## AgBiTe2 [P63mc]
r²SCAN+rVV10 results
unit cell volume: 233.8 Å³
number of atoms in the cell: 8
volume per atom: 29.22 Å³

## titanium(IV) oxide (TiO<sub>2</sub>) [No. 137]
MACE-MPA-0 (machine-learned potential) results
unit cell volume (Z = 2): 62.83 Å³
volume per atom: 10.47 Å³

## LaSbSr<sub>3</sub>Te<sub>3</sub> [No. 123]
r²SCAN+rVV10 results
unit cell volume: 290.6 Å³
number of formula units Z: 1

## Hf<sub>3</sub>Pt<sub>2</sub>SSe<sub>9</sub> [No. 156]
r²SCAN+rVV10 results
unit cell volume (Z = 1): 354.0 Å³
volume per atom: 23.60 Å³

## Ni3Pb [Pm-3m]
r²SCAN results
unit cell volume (4 atoms): 53.31 Å³

## LaAu2Ag2 [I4/mmm]
SevenNet-0 (machine-learned potential) results
unit cell volume (10 atoms): 227.4 Å³
volume per atom: 22.74 Å³

## Br<sub>6</sub>CdTh [No. 12]
PET-MAD-S 1.6+D3(BJ) (machine-learned potential) results
volume of the unit cell: 537.4 Å³
number of atoms in the cell: 16

## HgMgS<sub>2</sub> [No. 122]
HSE06 results
unit-cell volume: 387.4 Å³
number of atoms in the cell: 16
volume per atom: 24.21 Å³

## CuC6 [P6/mmm]
LDA results
cell volume: 58.48 Å³
number of formula units Z: 1
volume per atom: 8.354 Å³

## C<sub>2</sub>Hf<sub>3</sub>O [No. 12]
r²SCAN results
cell volume V: 295.4 Å³
number of formula units Z: 4

## trizinc diarsenide (Zn<sub>3</sub>As<sub>2</sub>) [No. 224]
PBE results
unit-cell volume: 207.3 Å³
number of atoms in the cell: 10

## NaO2Br [P21/c]
PBEsol results
cell volume V (16 atoms): 267.3 Å³
volume per atom: 16.70 Å³

## full-Heusler GaMn<sub>2</sub>V
PBE0 results
cell volume V: 240.3 Å³
number of formula units Z: 4

## elemental thallium (Tl) [No. 229]
r²SCAN+rVV10 results
volume of the conventional unit cell (2 atoms): 58.52 Å³

## KGa3 [I-4m2]
r²SCAN results
cell volume (24 atoms): 571.4 Å³

## Sn3Si4C3 [Cm]
AM05 results
volume of the conventional unit cell (Z = 2): 326.0 Å³

## Sr2CuAg4Al5 [Amm2]
r²SCAN results
unit cell volume: 492.5 Å³
number of formula units Z: 2
volume per atom: 20.52 Å³

## CdHgSe2 [R3m]
LDA results
conventional cell volume (hexagonal axes, 12 atoms): 334.9 Å³

## Rb2PtH4 [I4/mmm]
MACE-MPA-0 (machine-learned potential) results
volume of the unit cell: 294.6 Å³
number of formula units Z: 2
volume per atom: 21.04 Å³

## Ge<sub>2</sub>Si<sub>5</sub>Sn [No. 121]
optB88-vdW results
volume of the unit cell: 368.7 Å³
number of formula units Z: 2

## orthorhombic perovskite strontium zirconium trioxide [No. 62]
rigid-ion Morse (force field) results
unit cell volume: 280.5 Å³
number of atoms in the cell: 20
volume per atom: 14.03 Å³

## OsTaTi<sub>2</sub> [No. 123]
PBEsol results
unit cell volume: 62.46 Å³
number of formula units Z: 1

## Al<sub>7</sub>As<sub>4</sub>P<sub>3</sub> [No. 5]
SevenNet-l3i5 (machine-learned potential) results
cell volume: 621.5 Å³
number of formula units Z: 2

## Dy2MgS4 [Fd-3m]
r²SCAN results
cell volume (56 atoms): 1378 Å³